Computed values

VASP (PBEsol) run on 10^19.72 cm⁻³ Be-doped GaSb from growth at 700 °C and anion share 0.8 finished: log10 of the holes per cm³ = 19.74, log10 of the compensating charge per cm³ = 15.16, log10 of the solubility per cm³ = 20.50, supersaturation = -0.428 eV
VASP (PBEsol with hybrid band edges) run on Si, doped with 10^20.62 cm⁻³ Ga, grown at 900 °C with 10^−2.5 bar of hydrogen, annealed at 400 °C finished: log10 of the holes per cm³ = 20.51, log10 of the solubility per cm³ = 19.47, supersaturation = 0.537 eV
VASP (PBEsol with hybrid band edges) run on 10^19 cm⁻³ Nb-doped WSe2 from growth at 1100 °C and anion share 0.55 finished: log10 of the holes per cm³ = 18.17, log10 of the solubility per cm³ = 20.86, supersaturation = -1.08 eV
Our DFT code (r2SCAN) run on GaAs with 50% GaP, doped with 10^17.1 cm⁻³ Be, grown at 480 °C with anion share 0.6 and 10^−3.5 bar of hydrogen, annealed at 350 °C finished: log10 of the holes per cm³ = 17.08, supersaturation = -0.766 eV
Our DFT code (r2SCAN) run on WS2–MoS2 mixed crystal with 20% MoS2 and Nb impurities at a density of 10^20.6 cm⁻³ (growth conditions: 700 °C, anion share 0.8) finished: log10 of the holes per cm³ = 20.60, supersaturation = 0.000785 eV
HSE (33% exact exchange) defect energies in mass action run on 10^19.5 cm⁻³ Na-doped SnSe from growth at 500 °C and anion share 1 finished: log10 of the holes per cm³ = 19.52, supersaturation = -0.0349 eV
VASP (PBEsol with hybrid band edges) run on GaP–GaAs mixed crystal with 35% GaAs and Zn impurities at a density of 10^19.25 cm⁻³ (growth conditions: 1000 °C, anion share 0.45) finished: log10 of the holes per cm³ = 19.25, log10 of the compensating charge per cm³ = 17.05, supersaturation = -0.290 eV
VASP (PBEsol with hybrid band edges) run on 10^16.5 cm⁻³ Li-doped CdTe from growth at 450 °C and anion share 1 finished: log10 of the holes per cm³ = 15.93, acceptor level = 0.0498 eV, log10 of the compensating charge per cm³ = 16.06, supersaturation = -0.471 eV
Our DFT code (r2SCAN) run on ZnTe, doped with 10^17.5 cm⁻³ P, grown at 1000 °C with anion share 1 finished: log10 of the holes per cm³ = 19.47, acceptor level = 0.0447 eV, log10 of the compensating charge per cm³ = 14.66, supersaturation = -0.490 eV
VASP (PBEsol with hybrid band edges) run on magnesium-doped CuScO2 with a dopant concentration of 10^20.7 cm⁻³, grown at 1100 °C and a hydrogen partial pressure of 10^0 bar with anion and copper shares of 0.5 and 1 respectively (remark: hydrogen from H2 or its compound with the anion, whichever gives it the lower chemical potential) finished: log10 of the holes per cm³ = 19.45, log10 of the solubility per cm³ = 20.64, supersaturation = 0.0304 eV
Our DFT code (r2SCAN) run on 4H-SiC grown at T = 2200 °C with anion share 1 and doped with Al to 10^16 cm^-3 finished: log10 of the holes per cm³ = 15.93, acceptor level = 0.160 eV, supersaturation = -2.98 eV
VASP (PBEsol with hybrid band edges) run on GaP, doped with 10^17.7 cm⁻³ Be, grown at 700 °C with anion share 0.7 and 10^−2 bar of hydrogen, annealed at 500 °C finished: log10 of the holes per cm³ = 17.63, acceptor level = 0.0392 eV, supersaturation = -0.251 eV
HSE (33% exact exchange) defect energies in mass action run on ZnTe, doped with 10^19.38 cm⁻³ P, grown at 1000 °C with anion share 0.2 finished: log10 of the holes per cm³ = 19.36, log10 of the compensating charge per cm³ = 17.83
VASP (PBEsol) run on zinc-doped CuInSe2 with a dopant concentration of 10^20.7 cm⁻³, annealed at 400 °C after growth at 550 °C, an anion share of 1, a copper share of 1 and a hydrogen partial pressure of 10^−2 bar finished: log10 of the holes per cm³ = 20.84, acceptor level = 0.0386 eV, log10 of the compensating charge per cm³ = 19.86, supersaturation = -0.139 eV
VASP (PBEsol with hybrid band edges) run on 475 °C-annealed GaP with an InP content of 45% and zinc doping of 10^15.15 cm⁻³ (growth conditions: 475 °C, anion share 0.55, 10^−1 bar hydrogen) finished: log10 of the holes per cm³ = 15.15, supersaturation = -0.695 eV
Our DFT code (r2SCAN) run on Si:B ([B] = 10^19.15 cm⁻³) grown at 1200 °C finished: log10 of the holes per cm³ = 19.15, acceptor level = 0.0274 eV, log10 of the solubility per cm³ = 20.15, supersaturation = -0.381 eV